Simulation summary

[r²SCAN] SrNb(BO3)2 (P-1): mean Sr Bader volume = 17.0 Å³, mean Nb Bader volume = 10.4 Å³, mean B Bader volume = 1.6 Å³, mean O Bader volume = 14.8 Å³
[r²SCAN] Mg2Au2Zn (No. 71) (remark: metallic, and in good metals electrons carry most of the heat): bulk/shear modulus ratio = 3.82, longitudinal wave velocity = 3.57 km/s, transverse sound velocity = 1.57 km/s, Debye-averaged speed of sound = 1.78 km/s, characteristic Debye temperature Θ = 200 K, minimum lattice thermal conductivity κ_min = 0.53 W m-1 K-1
[r2SCAN+rVV10 with HSE06 band edges] tetragonal NbO2(100)/orthorhombic BeSiN2(100) heterointerface: valence band offset ΔE_v (positive if lower in the substrate) = 1.57 eV, conduction band offset ΔE_c (positive if lower in the substrate) = -3.42 eV
[r2SCAN+rVV10 with HSE06 band edges] BiSe2 (No. 12), point defect N_Se, Wyck. 4i, x/a = 0.42, y/b = 0, z/c = 0.04: zero-phonon line for electron capture in charge state 0 = 0.50 eV, Franck-Condon shift d_FC for capture of an electron by a center of charge 0 = 0.52 eV, average phonon energy ⟨ħω⟩ for electron trapping at a defect of charge 0 = 33 meV, lower bound on the electron–phonon coupling strength (Huang–Rhys S) for electron capture at defect charge 0 = 15.8, classical activation energy for non-radiative electron capture by a centre of charge 0 = 0.00 eV
[r²SCAN] Ba2AgZn3Sn4 (No. 115): unscreened Drude ħω_p = 3.81 eV, lowest of the three principal unscreened plasma energies = 3.10 eV, lowest plasmon frequency = 11.10 eV, solar absorptance of an opaque sample = 42 %, luminous transmittance of a 10 nm thick film = 23 %, hyperbolic window width = 0.09 eV
[HSE] Y4OsCl4 (No. 15): computed minimum direct energy gap = 1.30 eV, computed band gap with SOC = 1.18 eV, computed E_g^dir (with SOC) = 1.22 eV
[r²SCAN] Ta2PtAl (Immm): electric field gradient V_zz at Ta = -8.70 ×10²¹ V/m², absolute value of eQV_zz/h at the tantalum nucleus = 667 MHz, highest nuclear quadrupole resonance frequency of tantalum = 143 MHz, electric field gradient V_zz at Al = -1.97 ×10²¹ V/m², EFG asymmetry parameter η at the Al site = 0.16
[r²SCAN] K2CeCu2S4 (No. 12): mean K Bader volume = 21.1 Å³, mean Ce Bader volume = 18.2 Å³, mean Cu Bader volume = 13.2 Å³, mean S Bader volume = 29.0 Å³
[HSE06+BSE] hexagonal perovskite BaNiO3, +2% biaxial strain parallel to (11-20): excitation energy of the lowest-lying bright excitonic state = 2.707 eV
[r²SCAN] Ba2Zn5Al3 (No. 115): C11 = 97.2 GPa, C12 = 14.1 GPa, C13 = 40.7 GPa, C33 = 70.2 GPa, C44 = 32.2 GPa, C66 = 14.2 GPa
[HSE] ordered GaAs0.25P0.75 (No. 215), point defect Eu_Ga: (0/-1) acceptor level above the valence band = 0.84 eV, (0/-1) acceptor level below the conduction band = 1.10 eV
[r²SCAN] Sc2Fe17C2 (C2/m): Sc magnetic moment = -0.26 Bohr magnetons, C magnetic moment = -0.12 Bohr magnetons